Computed values

Calculations on Hf2Pb [I4/mmm] with r²SCAN+SOC yield a cell volume V (6 atoms) of 133.7 Å³.

With DFT-r2SCAN, we obtain for LiCa2CeSeS3 [Pnma] a cell volume V of 732.8 Å³ and a number of atoms in the cell of 32.

Calculations on orthorhombic KNaO$_{4}$S [Ama2] with DFT-HSE06 yield a cell volume V of 441.0 Å³, a number of atoms in the cell of 28 and a volume per atom of 15.75 Å³.

Calculations on monoclinic Ca$_{2}$NbO$_{6}$Y [P2$_{1}$/c] with DFT-r2SCAN yield a cell volume V (20 atoms) of 261.4 Å³.